Compound	Space group	System	Method	Remark	Result
AgCuIn₂Te₂Se₂	C2, no. 5	hole-type charge carriers	r2SCAN + spin-orbit coupling	The undoped crystal's own electrons and holes change the coefficient by 10 μV/K or more up to 10¹⁸ per cm³ at 300 K, up to 10¹⁹ at 600 K and up to 10²⁰ at 900 K, and the second set's often at heavier doping and lower temperature too. Those values, of which some even have their sign reversed, hang on the gap, and on giving electrons and holes the same relaxation time. r2SCAN usually makes a gap too narrow. HSE06 gives these bands a gap of 0.65 eV	thermoelectric power at 900 K and a carrier density of 1e+18 cm⁻³ -90 μV K⁻¹; thermoelectric power at 900 K and a carrier density of 1e+19 cm⁻³ 25 μV K⁻¹; thermoelectric power at 900 K and a carrier density of 1e+20 cm⁻³ 254 μV K⁻¹; thermoelectric power at 900 K and a carrier density of 1e+21 cm⁻³ 128 μV K⁻¹
Ba₂Pb	Pnma, no. 62	hole-type charge carriers	r2SCAN + spin-orbit coupling	The undoped crystal's own electrons and holes change the coefficient by 10 μV/K or more up to 10¹⁸ per cm³ at 300 K, up to 10¹⁹ at 600 K and up to 10²⁰ at 900 K, and the second set's often at heavier doping and lower temperature too. Those values, of which some even have their sign reversed, hang on the gap, and on giving electrons and holes the same relaxation time. r2SCAN usually makes a gap too narrow	thermoelectric power at 900 K and a carrier density of 1e+18 cm⁻³ -90 μV K⁻¹; thermoelectric power at 900 K and a carrier density of 1e+19 cm⁻³ -61 μV K⁻¹; thermoelectric power at 900 K and a carrier density of 1e+20 cm⁻³ 144 μV K⁻¹; thermoelectric power at 900 K and a carrier density of 1e+21 cm⁻³ 103 μV K⁻¹
Sr₃GaP₃	Cmce, no. 64	hole-type charge carriers	r2SCAN + spin-orbit coupling	The undoped crystal's own electrons and holes change the coefficient by 10 μV/K or more up to 10¹⁸ per cm³ at 900 K, and the second set's often at heavier doping and lower temperature too. Those values hang on the gap, and on giving electrons and holes the same relaxation time. r2SCAN usually makes a gap too narrow. HSE06 gives these bands a gap of 1.37 eV	thermoelectric power at 900 K and a carrier density of 1e+18 cm⁻³ 568 μV K⁻¹; thermoelectric power at 900 K and a carrier density of 1e+19 cm⁻³ 512 μV K⁻¹; thermoelectric power at 900 K and a carrier density of 1e+20 cm⁻³ 320 μV K⁻¹; thermoelectric power at 900 K and a carrier density of 1e+21 cm⁻³ 151 μV K⁻¹
stannite copper cadmium germanium selenide	-	hole-type charge carriers	r2SCAN + spin-orbit coupling	The undoped crystal's own electrons and holes change the coefficient by 10 μV/K or more up to 10¹⁹ per cm³ at 300 K, up to 10¹⁹ at 600 K and up to 10²⁰ at 900 K, and the second set's often at heavier doping and lower temperature too. Those values, of which some even have their sign reversed, hang on the gap, and on giving electrons and holes the same relaxation time. r2SCAN usually makes a gap too narrow. HSE06 gives these bands a gap of 0.82 eV	thermoelectric power at 900 K and a carrier density of 1e+18 cm⁻³ -69 μV K⁻¹; thermoelectric power at 900 K and a carrier density of 1e+19 cm⁻³ -1 μV K⁻¹; thermoelectric power at 900 K and a carrier density of 1e+20 cm⁻³ 277 μV K⁻¹; thermoelectric power at 900 K and a carrier density of 1e+21 cm⁻³ 158 μV K⁻¹
KAuS	Cmcm	electrons	r2SCAN + spin-orbit coupling	-	thermoelectric power at 900 K and a carrier density of 1e+18 cm⁻³ -596 μV K⁻¹; thermoelectric power at 900 K and a carrier density of 1e+19 cm⁻³ -398 μV K⁻¹; thermoelectric power at 900 K and a carrier density of 1e+20 cm⁻³ -211 μV K⁻¹; thermoelectric power at 900 K and a carrier density of 1e+21 cm⁻³ -104 μV K⁻¹
Mg₂(PO₄)Cl	Pna2₁, no. 33	hole-type charge carriers	HSE06 + spin-orbit coupling	The holes are so heavy that they may hop rather than move in bands, which the calculation assumes	thermoelectric power at 900 K and a carrier density of 1e+18 cm⁻³ 894 μV K⁻¹; thermoelectric power at 900 K and a carrier density of 1e+19 cm⁻³ 696 μV K⁻¹; thermoelectric power at 900 K and a carrier density of 1e+20 cm⁻³ 497 μV K⁻¹; thermoelectric power at 900 K and a carrier density of 1e+21 cm⁻³ 297 μV K⁻¹
BaAg₂GeTe₃S	P1, no. 1	hole-type charge carriers	HSE06 + spin-orbit coupling	-	thermoelectric power at 900 K and a carrier density of 1e+18 cm⁻³ 244 μV K⁻¹; thermoelectric power at 900 K and a carrier density of 1e+19 cm⁻³ 353 μV K⁻¹; thermoelectric power at 900 K and a carrier density of 1e+20 cm⁻³ 178 μV K⁻¹; thermoelectric power at 900 K and a carrier density of 1e+21 cm⁻³ 66 μV K⁻¹
MgB2C2	Pnnm	electrons	r2SCAN + spin-orbit coupling	-	thermoelectric power at 900 K and a carrier density of 1e+18 cm⁻³ -745 μV K⁻¹; thermoelectric power at 900 K and a carrier density of 1e+19 cm⁻³ -547 μV K⁻¹; thermoelectric power at 900 K and a carrier density of 1e+20 cm⁻³ -352 μV K⁻¹; thermoelectric power at 900 K and a carrier density of 1e+21 cm⁻³ -178 μV K⁻¹
Ag₂HgGeTeSe₃	Cm, no. 8	hole-type charge carriers	r2SCAN + spin-orbit coupling	The undoped crystal's own electrons and holes change the coefficient by 10 μV/K or more up to 10¹⁹ per cm³ at 300 K, up to 10²⁰ at 600 K and up to 10²⁰ at 900 K, and the second set's often at heavier doping and lower temperature too. Those values, of which some even have their sign reversed, hang on the gap, and on giving electrons and holes the same relaxation time. r2SCAN usually makes a gap too narrow. HSE06 gives these bands a gap of 0.35 eV	thermoelectric power at 900 K and a carrier density of 1e+18 cm⁻³ -48 μV K⁻¹; thermoelectric power at 900 K and a carrier density of 1e+19 cm⁻³ -18 μV K⁻¹; thermoelectric power at 900 K and a carrier density of 1e+20 cm⁻³ 177 μV K⁻¹; thermoelectric power at 900 K and a carrier density of 1e+21 cm⁻³ 123 μV K⁻¹
As2O5	P41212	electrons	HSE06 + spin-orbit coupling	-	thermoelectric power at 900 K and a carrier density of 1e+18 cm⁻³ -515 μV K⁻¹; thermoelectric power at 900 K and a carrier density of 1e+19 cm⁻³ -319 μV K⁻¹; thermoelectric power at 900 K and a carrier density of 1e+20 cm⁻³ -141 μV K⁻¹
AgCO₂ (silver oxalate)	P2₁/c, no. 14	hole-type charge carriers	r2SCAN + spin-orbit coupling	-	thermoelectric power at 900 K and a carrier density of 1e+18 cm⁻³ 851 μV K⁻¹; thermoelectric power at 900 K and a carrier density of 1e+19 cm⁻³ 653 μV K⁻¹; thermoelectric power at 900 K and a carrier density of 1e+20 cm⁻³ 454 μV K⁻¹; thermoelectric power at 900 K and a carrier density of 1e+21 cm⁻³ 254 μV K⁻¹
Sc₂Se₃ (scandium(III) selenide)	C2/m, no. 12	hole-type charge carriers	HSE06 + spin-orbit coupling	-	thermoelectric power at 900 K and a carrier density of 1e+18 cm⁻³ 589 μV K⁻¹; thermoelectric power at 900 K and a carrier density of 1e+19 cm⁻³ 394 μV K⁻¹; thermoelectric power at 900 K and a carrier density of 1e+20 cm⁻³ 206 μV K⁻¹; thermoelectric power at 900 K and a carrier density of 1e+21 cm⁻³ 79 μV K⁻¹
Ga4AsP3	P-43m	holes	HSE06 + spin-orbit coupling	-	thermoelectric power at 900 K and a carrier density of 1e+18 cm⁻³ 660 μV K⁻¹; thermoelectric power at 900 K and a carrier density of 1e+19 cm⁻³ 463 μV K⁻¹; thermoelectric power at 900 K and a carrier density of 1e+20 cm⁻³ 272 μV K⁻¹; thermoelectric power at 900 K and a carrier density of 1e+21 cm⁻³ 113 μV K⁻¹
laurionite-type lead hydroxyiodide	-	electron transport	r2SCAN + spin-orbit coupling	-	thermoelectric power at 900 K and a carrier density of 1e+18 cm⁻³ -727 μV K⁻¹; thermoelectric power at 900 K and a carrier density of 1e+19 cm⁻³ -528 μV K⁻¹; thermoelectric power at 900 K and a carrier density of 1e+20 cm⁻³ -331 μV K⁻¹; thermoelectric power at 900 K and a carrier density of 1e+21 cm⁻³ -141 μV K⁻¹
MgHfNi2Bi2	I-42d	holes	HSE06 + spin-orbit coupling	-	thermoelectric power at 900 K and a carrier density of 1e+18 cm⁻³ 29 μV K⁻¹; thermoelectric power at 900 K and a carrier density of 1e+19 cm⁻³ 76 μV K⁻¹; thermoelectric power at 900 K and a carrier density of 1e+20 cm⁻³ 162 μV K⁻¹
Sr(HSeO3)2	P-1	holes	r2SCAN + spin-orbit coupling	-	thermoelectric power at 900 K and a carrier density of 1e+18 cm⁻³ 769 μV K⁻¹; thermoelectric power at 900 K and a carrier density of 1e+19 cm⁻³ 570 μV K⁻¹; thermoelectric power at 900 K and a carrier density of 1e+20 cm⁻³ 373 μV K⁻¹; thermoelectric power at 900 K and a carrier density of 1e+21 cm⁻³ 180 μV K⁻¹